crystal & symmetry & method & remark & result \\
\hline
MnMoFe2As4 & Pm & PBEsol+DMFT & - & largest persistent d-electron local moment in the paramagnet 2.811 μB; max. instantaneous d moment 3.148 μB \\
In$_{2}$TiGe & I4/mmm, no. 139 & DFT-r2SCAN & the magnetic order is undecided & net magnetic moment μ 0.07 Bohr magnetons per atom \\